Formula, Space group, Functional, Result
monoclinic CdHg₃SeS₂Te, Cm, DFT-HSE06, volume of the unit cell 463.9 Å³; number of formula units Z 2
full-Heusler Ru₂VSi, -, B3LYP, unit cell volume 211.5 Å³; number of formula units Z 4
tetragonal SrZnAl₃, I4mm, DFT-r2SCAN, cell volume 210.2 Å³; number of formula units Z 2; volume per atom 21.02 Å³
TaNbAsP3, P1, DFT-r2SCAN, unit cell volume 99.39 Å³; number of formula units Z 1; volume per atom 16.57 Å³
CaPbN2, I-42d, DFT-PBEsol, volume of the unit cell (Z = 4) 273.2 Å³
triclinic PS₄, P1, r2SCAN+D4, unit-cell volume (Z = 2) 251.6 Å³
hexagonal gallium nitride, P6̄m2, GFN1-xTB (tight binding), unit cell volume (Z = 1) 23.33 Å³
tetragonal lithium calcium germanate, I4̄, DFT-r2SCAN, volume of the unit cell 196.8 Å³; number of atoms in the cell 16
rhombohedral ZnBi₂PbO₆, R3, DFT-PBEsol, unit cell volume (hexagonal axes) 846.4 Å³; number of atoms in the cell 60
hexagonal Ti₂ReC₃, P6₃/mmc, DFT-r2SCAN, unit cell volume 119.8 Å³; number of atoms in the cell 12
monoclinic Cu₂ZnSnS₂Se₂, C2, ωB97X, volume of the unit cell (16 atoms) 352.0 Å³
tetragonal Ni₂CuIn, P4/mmm, PET-OMat-S (machine-learned potential), unit cell volume 53.21 Å³; number of atoms in the cell 4; volume per atom 13.30 Å³
CdIn2SeS3, P1, DFT-PBEsol, unit-cell volume 181.8 Å³; number of atoms in the cell 7
trigonal Nb₂Ta₄Mo₃, P3̄m1, DFT-PBEsol, volume of the conventional unit cell (9 atoms) 150.1 Å³; volume per atom 16.68 Å³
hexagonal YIr₃B₂, P6/mmm, BEEF-vdW, volume of the unit cell 81.88 Å³; number of formula units Z 1; volume per atom 13.65 Å³
orthorhombic PbMg₃SSe₃, Pmm2, DFT-r2SCAN, unit-cell volume (Z = 1) 224.1 Å³
β′-AgZn, Pm-3m, DFT-r2SCAN, unit cell volume (2 atoms) 31.09 Å³
TiGeSi, C2/c, PET-OMat-S (machine-learned potential), unit cell volume 181.9 Å³; number of formula units Z 4
BaMgAl2Si, Imm2, DFT-r2SCAN, volume of the conventional unit cell 236.9 Å³; number of atoms in the cell 10
orthorhombic silver metasilicate, Pmmn, DFT-r2SCAN, unit-cell volume 153.8 Å³; number of atoms in the cell 12
monoclinic CuScF₅, C2/c, DFT-r2SCAN, unit-cell volume 359.2 Å³; number of atoms in the cell 28
PtAl4, I4/m, MACE-MPA-0 (machine-learned potential), unit-cell volume 155.1 Å³; number of formula units Z 2
monoclinic KScHf₂O₆, C2/m, DFT-PBE, cell volume 321.9 Å³; number of atoms in the cell 20; volume per atom 16.10 Å³
cubic Laves phase NbCo₂, -, DFT (LDA), unit-cell volume 288.1 Å³; number of formula units Z 8; volume per atom 12.01 Å³